Task: estimate the PBEsol result for In₃GaP₄ (#215).
Answer: directionally averaged hole effective mass (harmonic mean) 0.147 m0, VRH shear modulus G 36.26 GPa, isotropic Young's modulus in the Voigt–Reuss–Hill (VRH) scheme 92.88 GPa, max. Γ phonon freq. (computed cell) 327.2 1/cm, mixing energy relative to InP and GaP in the F4̄3m structure 16.00 meV per atom and Poisson's ratio (Voigt–Reuss–Hill average) 0.281

Task: estimate the PBE result for B1 strontium selenide.
Answer: directionally averaged hole effective mass (harmonic mean) 0.435 m0, VRH shear modulus G 27.13 GPa, isotropic Young's modulus in the Voigt–Reuss–Hill (VRH) scheme 66.75 GPa, elastic stiffness c11 93.02 GPa and elastic stiffness c12 15.33 GPa

Q: What does PBEsol give for BeCdSSe (#156) (-0.75% biaxial strain in the (0001) plane)?
A: The directionally averaged hole effective mass (harmonic mean) is 0.340 m0, the VRH shear modulus G is 26.21 GPa, the isotropic Young's modulus in the Voigt–Reuss–Hill (VRH) scheme is 69.31 GPa, the elastic stiffness c11 is 87.79 GPa and the elastic stiffness c12 is 44.87 GPa.

Q: What does PBEsol give for TiSiC₂ (#160)?
A: The directionally averaged hole effective mass (harmonic mean) is 1.372 m0, the VRH shear modulus G is 67.74 GPa, the isotropic Young's modulus in the Voigt–Reuss–Hill (VRH) scheme is 181.7 GPa, the elastic stiffness c11 is 353.5 GPa and the elastic stiffness c12 is 112.8 GPa.

Task: estimate the PBEsol result for Na₂NbPO₆ (#155) (remark: doubtful).
Answer: directionally averaged hole effective mass (harmonic mean) 1.846 m0

Task: estimate the rev-vdW-DF2 result for PbSnI₄ (#166) (+1.5% biaxial strain in the (0001) plane).
Answer: directionally averaged hole effective mass (harmonic mean) 0.896 m0, elastic strain energy 1.531 meV per atom and avg. in-plane stress (+ = tension) 0.386 GPa

Task: estimate the LDA result for CdZnSSe (#156).
Answer: directionally averaged hole effective mass (harmonic mean) 0.260 m0

Task: estimate the PBE result for InGaN₂ (#8) (+1.5% uniaxial strain along [100]) (remark: doubtful: the gap is so narrow that the bands may be inverted).
Answer: directionally averaged hole effective mass (harmonic mean) 0.125 m0